r²SCAN+rVV10 gives AgTlKCl$_6$ [C2] an Ag-site V$_{zz}$ of -9.00 ×10²¹ V/m² and a η of the EFG at Ag of 0.05.
PET-OMat-S (machine-learned potential) gives Co$_2$Lu$_2$Y$_2$Mg$_3$ [C2/m] (C2/m ordering, 75% unlike pairs) a Hill shear modulus of 24.34 GPa, a polycrystalline Young's modulus (Hill) of 62.10 GPa, a highest Γ-point phonon frequency of the simulation cell of 243.1 cm-1, a configurational energy (P2/m ordering taken as zero) of -7.139 meV atom⁻¹, a Poisson's ratio (Hill) of 0.276 and a polycrystalline longitudinal elastic wave velocity v$_l$ of 3.715 km/s.
r2SCAN gives Hf$_2$Zn$_2$BaO$_7$ [I4/mmm] a m$_n$* parallel to the (001) plane of 0.43 m_0 and an electron effective mass along the c axis of 0.53 m_0.
r²SCAN+rVV10 predicts that Mg$_2$TiCN$_4$ [I-4m2] has a calculated lowest direct bandgap of 3.05 eV.
r2SCAN predicts that the (0001) surface of Y$_5$Ge$_3$ [P6$_3$/mcm] (2 Y termination above Y$_3$Ge$_3$) has a work function of 2.36 eV.
r²SCAN+rVV10 gives the orthorhombic Hf$_3$AlN(021)/tetragonal BaS$_3$(001) interface a shortest nearest-neighbour distance across the interface of 2.21 angstrom and a potential step due to the interface dipole of -0.121 eV.
PBEsol+SOC predicts that Rh6Sn5B2 [P-62m] has an unscreened plasma frequency of 3.3 eV, a r.m.s. band velocity at the Fermi level of 0.50 ×10⁶ m/s, a ħω_ln of 17 meV, a ħω̄_2 of 25 meV, a λ⟨(ħω)²⟩ of 110 meV² and a λ-weighted median phonon energy of 16 meV.
PET-MAD-S 1.6 (machine-learned potential) gives AuAg$_3$Se$_2$ [R32] (-2% uniaxial strain parallel to [11-20]) an E(ε) − E(0) of 0.609 meV atom⁻¹ and a uniaxial stress σ (positive in tension) of -0.388 GPa.
r2SCAN predicts that Sr$_3$SF$_3$ [R-3] has an interstitial electron count per f.u. of 0.46.
r²SCAN+rVV10 predicts that GeTaF$_7$ [P2$_1$/m] has a Ge-site V$_{zz}$ of -12.5 ×10²¹ V/m², a η of the EFG at Ge of 0.62, a size of the Ge NMR quadrupolar coupling C$_Q$ of 59.1 MHz, a highest pure quadrupole resonance frequency of germanium of 9.54 MHz, a Ta-site V$_{zz}$ of 33.3 ×10²¹ V/m² and a η of the EFG at Ta of 0.64.
r2SCAN predicts that KZn(BH4)Cl2 [P2_1/m] has an energy offset between the first and second valence bands of 0.07 eV.
r²SCAN+U gives a (10-10)-oriented hexagonal perovskite barium nickelate surface (outermost layer Ba, subsurface O) a calculated band gap energy at the crystal face of 1.80 eV.
r²SCAN+SOC predicts that C$_6$H$_{12}$O$_{14}$P$_2$Zn [P-1] has a valence-band spin splitting of 0.00 meV, a valence-band linear Rashba/Dresselhaus spin-splitting coefficient of 0.00 eV Å, a spin splitting of the conduction band of 0.00 meV and a k-linear conduction-band spin-splitting coefficient of 0.00 eV Å.
r²SCAN+rVV10 gives MoNd$_2$Te$_3$O$_{12}$ [Pnma] a n(Te 5p) per atom summed over filled states of 1.9, a centre of gravity of the occupied Te 5p states with respect to the top of the valence band of -4.08 eV, a n(O 2p) per atom summed over filled states of 4.9 and a centre of gravity of the occupied O 2p states with respect to the top of the valence band of -2.49 eV.
B3LYP predicts that Cu15CdZnB15S32 [P1] has a magnetic moment per atom of 0.00 μB per atom.
r2SCAN predicts that InBi$_2$S$_4$F [C2/m] (remark: elastically unstable) has a crystal density of 6.03 g/cm^3.
r²SCAN+U predicts that Mn$_4$NiO$_8$ [C2/m] has a magnetic moment per atom of 0.92 μB per atom.
r2SCAN predicts that In2Al5As4Sb3 [R3m] has a volume of 27.1 Å^3/atom.
r2SCAN gives AlGa$_{12}$Y$_2$ [P4/nbm] a mean Bader effective charge Q$_B$ of Y of 1.60 e, a mean Bader effective charge Q$_B$ of Ga of -0.37 e and a mean Bader effective charge Q$_B$ of Al of 1.27 e.
r²SCAN+rVV10 gives RhOF [Pmmn] (T/K = 600) a lattice thermal conductivity κ$_L$ of 25 W/m-K, an isotopically pure lattice thermal conductivity of 25 W/m-K, a lattice thermal conductivity at a grain size of 100 nm of 18 W/m-K, a phonon thermal diffusivity D$_{ph}$ of 7.5 mm²/s, an isochoric heat capacity per unit volume of 3.37 MJ/(m³ K) and a heat-capacity-weighted anharmonic phonon linewidth as a percentage of frequency of 1.4.
r²SCAN+rVV10 gives C$_{12}$H$_{14}$Cl$_2$N$_2$O$_8$ [P-1] an elastic tensor component C$_{45}$ of 0.9 GPa, an elastic tensor component C$_{46}$ of 2.1 GPa and an elastic tensor component C$_{56}$ of -2.5 GPa.
r2SCAN predicts that Ga$_8$Pd$_2$Ni [C2/m] has a density of states at the Fermi level of 0.26 per eV per atom.
HSE06+SOC gives Sr$_5$P$_4$ [Cmce] an equilibrium electron-hole pair density of the undoped crystal at 900 K of 3.6e+16 cm⁻³.
r2SCAN gives Pt$_3$Ni$_3$Mo [P6$_3$/m] a CIELAB lightness L* of 85, a CIELAB a* (+ red, − green) of 1, a color parameter b* of 2 and a C*$_{ab}$ of 2.
r2SCAN gives Ba2PuO2(AsO4)2 [C2/m] a Pu spin moment magnitude (with SOC) of 1.54 Bohr magnetons and a total spin magnetization with SOC of 1.92 μB per formula unit.
r²SCAN with HSE06 band edges gives Ca on the Cs site in CsNO$_2$ [P3$_1$21] a zero-phonon line for hole capture in charge state 0 of 2.98 eV, a Franck-Condon shift d$_{FC}$ for capture of a hole by a center of charge 0 of 0.68 eV, an average phonon energy ⟨ħω⟩ for hole trapping at a defect of charge 0 of 115 meV, a crossing-point barrier for nonradiative multiphonon hole capture by the center in charge state 0 of 1.93 eV and a PL band maximum ħω_max for radiative capture of a VBM hole in charge state 0 of 2.29 eV.
r²SCAN with HSE06 band edges gives C on the Si site in sinoite (Si$_2$ON$_2$) an emission FWHM at room temperature for hole capture in charge state -2 of 1.02 eV.
r²SCAN+rVV10 and r²SCAN gives AlBa$_2$SbSe$_5$ [Cmc2$_1$] a most intense Raman peak of 197 cm-1, an area percentage of the strongest Raman peak of 33, a scattering efficiency of the strongest Raman-active phonon of 2300 ×10⁻⁹ per cm per sr, a Raman efficiency (total) of 6900 ×10⁻⁹ per cm per sr and a ⟨ε$_∞$⟩ of 7.06.
r²SCAN+SOC predicts that hole carriers in Sr$_6$TeSe$_3$S$_2$ [C2/m] has a thermoelectric power at 900 K and a carrier density of 1e+18 cm⁻³ of 616 μV/K, a thermoelectric power at 900 K and a carrier density of 1e+19 cm⁻³ of 418 μV/K, a thermoelectric power at 900 K and a carrier density of 1e+20 cm⁻³ of 229 μV/K and a thermoelectric power at 900 K and a carrier density of 1e+21 cm⁻³ of 80 μV/K.
r2SCAN predicts that NbSrNO$_2$ [I4cm] (+1% uniaxial strain parallel to [110]) has an E(ε) − E(0) of 1.024 meV atom⁻¹ and a uniaxial stress σ (positive in tension) of 2.429 GPa.
r²SCAN+rVV10 predicts that I-42m Zr3GeO8(001) on P2/c ScTaO4(010) has a work per unit area to separate the interface into two free surfaces of 2.44 J/m^2, a shortest nearest-neighbour distance across the interface of 2.11 angstrom and a potential step due to the interface dipole of 0.861 eV.
r2SCAN gives U$_2$N$_2$S [P-3m1] a magnetic moment per atom of 0.00 μB per atom.